First-principles data

r2SCAN meta-GGA predicts that NbPd6Bi (P4/mmm) has an unscreened intraband plasma energy of 3.73 eV, a solar absorptivity of the opaque material of 38 %, a T_vis of a 10 nm film of 15 %, a hyperbolic window width of 0.00 eV and an average interband ε₂ between 800 and 2500 nm of 43.
HSE06 hybrid DFT predicts that Mg6SeS5 (C2/m) has an electronic dielectric constant of 5.11, a refractive index of 2.26, an optical anisotropy Δn of 0.000, a below-bandgap Fresnel reflectance of 0.149 and an electronic polarizability volume of 29.9 Å³ per formula unit.